| compound | space group | theory | result | expt. |
|---|---|---|---|---|
| Pd5Ag2Au | Cmmm | EAM (force field) | volume 15 Å³/atom | - |
| tetragonal TlS | I4/mcm | r²SCAN0 | calculated least direct gap 2.47 eV | TlS (TlS II, α-NaFeO2 type, R-3m): optical gap 1.0 eV (298 K, high-pressure phase retained at ambient pressure, uncertainty 0.1 eV, optical absorption) |